Calculations on Sn2CuAu (space group No. 146) with DFT (r2SCAN) yield a volume of the unit cell (hexagonal axes) of 751.2 Å³ and a number of formula units Z of 9. Calculations on NbLiN2 (space group No. 166) with DFT (r2SCAN) yield a volume of the unit cell (hexagonal axes) of 149.7 Å³ and a number of atoms in the cell of 12. With DFT (PBE), we obtain for NiSc4As (space group No. 97) a volume of the unit cell (Z = 2) of 239.5 Å³ and a volume per atom of 19.96 Å³. With r²SCAN+rVV10, we obtain for Bi2MgLa (space group No. 129) a volume of the unit cell of 238.2 Å³, a number of atoms in the cell of 8 and a volume per atom of 29.78 Å³. Calculations on Na2MnCl4 (space group Pbam) with DFT (r2SCAN) yield a volume of the unit cell (Z = 2) of 314.6 Å³. Calculations on La3O4F (space group R-3m) with DFT (r2SCAN) yield a volume of the unit cell (hexagonal axes) of 778.1 Å³ and a number of formula units Z of 6. With r²SCAN0, we obtain for TaCaO2N (space group No. 26) a volume of the unit cell of 242.6 Å³ and a number of atoms in the cell of 20. Calculations on Ta2S5 (space group No. 15) with DFT (r2SCAN) yield a volume of the unit cell of 612.2 Å³, a number of atoms in the cell of 28 and a volume per atom of 21.86 Å³. With vdW-DF2, we obtain for Sn3C6Si (space group No. 160) a volume of the unit cell (hexagonal axes) of 430.8 Å³, a number of formula units Z of 3 and a volume per atom of 14.36 Å³. Calculations on ZnCuNb (space group No. 187) with revTPSS yield a volume of the unit cell of 42.42 Å³, a number of atoms in the cell of 3 and a volume per atom of 14.14 Å³. Calculations on TaTiRb2Te6 (space group No. 13) with r²SCAN+rVV10 yield a volume of the unit cell (20 atoms) of 669.6 Å³. With DFT (r2SCAN), we obtain for WBa2O2N2 (space group No. 14) a volume of the unit cell of 531.7 Å³ and a number of atoms in the cell of 28. With SevenNet-l3i5 (machine-learned potential), we obtain for ScLuLa2O6 (space group No. 187) a volume of the unit cell of 157.5 Å³ and a number of formula units Z of 1. Calculations on GaInCu (space group No. 47) with DFT (r2SCAN) yield a volume of the unit cell of 107.4 Å³, a number of atoms in the cell of 6 and a volume per atom of 17.90 Å³. Calculations on Sn2PdAu4Ag (space group No. 25) with PET-MAD-S 1.6 (machine-learned potential) yield a volume of the unit cell (Z = 1) of 148.7 Å³ and a volume per atom of 18.59 Å³. Calculations on double perovskite WMgCa2O6 with DFT (PBEsol) yield a volume of the unit cell (Z = 2) of 230.4 Å³.